Pb<sub>4</sub>S<sub>5</sub>Sr (Immm, orthorhombic); r²SCAN+rVV10+SOC; volume of the conventional unit cell (Z = 2) 527.1 Å³
Heusler InMgPd<sub>2</sub>; r2SCAN; volume of the conventional unit cell 265.4 Å³; number of atoms in the cell 16; volume per atom 16.59 Å³
Ba<sub>3</sub>Sb<sub>2</sub>Sr (Immm, orthorhombic); r²SCAN+rVV10; volume of the conventional unit cell 500.3 Å³; number of formula units Z 2
N<sub>3</sub>YZn<sub>3</sub> (P6<sub>3</sub>/m, hexagonal); HSE06; volume of the conventional unit cell (Z = 2) 195.9 Å³
InO<sub>2</sub>ScTl (R-3m, rhombohedral); r2SCAN; volume of the conventional unit cell (hexagonal axes) 537.0 Å³; number of atoms in the cell 30
Cu<sub>7</sub>In<sub>4</sub>Ni (P-3m1, trigonal); PBEsol; volume of the conventional unit cell 172.2 Å³; number of atoms in the cell 12
ordered Mg<sub>0.5</sub>Cd<sub>0.25</sub>Zn<sub>0.25</sub>Se (I-42m, tetragonal); PET-OMAD-S (machine-learned potential); volume of the conventional unit cell 410.0 Å³; number of atoms in the cell 16
Ta<sub>3</sub>Ti<sub>2</sub>W<sub>3</sub> (Immm, orthorhombic); r2SCAN; volume of the conventional unit cell (16 atoms) 269.5 Å³; volume per atom 16.84 Å³
Ce2O3 (P-3m1); PBE+D3; volume of the conventional unit cell 75.50 Å³; number of atoms in the cell 5
CoMgPt<sub>2</sub> (C2/m, monoclinic); r²SCAN+rVV10; volume of the conventional unit cell 113.5 Å³; number of atoms in the cell 8
InAl3B2P6 (P3m1); r2SCAN; volume of the conventional unit cell 219.8 Å³; number of formula units Z 1
Be<sub>2</sub>S<sub>3</sub>Se<sub>2</sub>Zn<sub>3</sub> (R3m, rhombohedral); PBEsol; volume of the conventional unit cell (hexagonal axes) 549.6 Å³; number of atoms in the cell 30
SnTe (Pnma); PBEsol; volume of the conventional unit cell (8 atoms) 241.1 Å³
GeO<sub>4</sub>Sn<sub>3</sub> (P4mm, tetragonal); r2SCAN; volume of the conventional unit cell 135.4 Å³; number of formula units Z 1; volume per atom 16.93 Å³
ZrNi2Si2 (Fmmm); HISS; volume of the conventional unit cell (20 atoms) 266.9 Å³; volume per atom 13.34 Å³
AlPd<sub>2</sub>Zn (P4/mmm, tetragonal); r2SCAN; volume of the conventional unit cell 56.24 Å³; number of formula units Z 1
Hf<sub>2</sub>In<sub>6</sub>LaZn<sub>3</sub> (C2/m, monoclinic); rev-vdW-DF2; volume of the conventional unit cell (Z = 2) 514.3 Å³; volume per atom 21.43 Å³
BRh<sub>3</sub>Sr (Pm-3m, cubic); PBE; volume of the conventional unit cell (5 atoms) 78.15 Å³; volume per atom 15.63 Å³
PRbSe<sub>3</sub> (P3<sub>1</sub>21, trigonal); r²SCAN+rVV10; volume of the conventional unit cell (30 atoms) 892.2 Å³
WSb2 (Pnnm); r2SCAN; volume of the conventional unit cell 138.2 Å³; number of atoms in the cell 6
KRhUSe3 (Cmcm); r²SCAN+rVV10; volume of the conventional unit cell (24 atoms) 597.8 Å³
Mo<sub>2</sub>Ta<sub>5</sub> (I4/mmm, tetragonal); HSE06; volume of the conventional unit cell 241.0 Å³; number of formula units Z 2; volume per atom 17.21 Å³
LN-type O<sub>3</sub>SnZn; SevenNet-0+D3(BJ) (machine-learned potential); volume of the conventional unit cell (hexagonal axes, 30 atoms) 346.0 Å³
HgTe (F-43m); LDA; volume of the conventional unit cell (8 atoms) 271.5 Å³; volume per atom 33.94 Å³
Ac<sub>3</sub>Ba<sub>2</sub>In<sub>8</sub>La<sub>3</sub> (Pm-3m, cubic); r²SCAN+rVV10; volume of the conventional unit cell 534.9 Å³; number of formula units Z 1; volume per atom 33.43 Å³
Ba<sub>2</sub>FeO<sub>6</sub>Ru (I4/mmm, tetragonal); r2SCAN; volume of the conventional unit cell (Z = 2) 259.3 Å³; volume per atom 12.96 Å³
Sn3Si5GeC9 (P31m); SevenNet-0 (machine-learned potential); volume of the conventional unit cell 228.2 Å³; number of formula units Z 1; volume per atom 12.68 Å³
TaCr2 (P63/mmc); r2SCAN; volume of the conventional unit cell 164.2 Å³; number of atoms in the cell 12
Cu3Se2 (R32); r2SCAN; volume of the conventional unit cell (hexagonal axes) 252.1 Å³; number of formula units Z 3
GaTaO4 (C2/m); PBEsol; volume of the conventional unit cell 299.0 Å³; number of atoms in the cell 24
BaPtTe<sub>6</sub> (P-1, triclinic); SevenNet-l3i5 (machine-learned potential); volume of the conventional unit cell (Z = 1) 350.1 Å³
Nb2VMoO6 (R3); PBEsol; volume of the conventional unit cell (hexagonal axes) 320.4 Å³; number of atoms in the cell 30; volume per atom 10.68 Å³